Computed values

[r2SCAN+rVV10] chalcopyrite CuGaTe2 in I-42d: unit cell volume (16 atoms) = 430.6 Å³
[r2SCAN] orthorhombic Ag2CdGeS4 in Pna21: unit cell volume = 737.9 Å³, number of formula units Z = 4
[r2SCAN+D3(BJ)+SOC] Y3GaO6 in Cmc21: unit cell volume (40 atoms) = 525.5 Å³
[PBE] trigonal Ta2N in P-3m1: unit cell volume (Z = 1) = 40.74 Å³, volume per atom = 13.58 Å³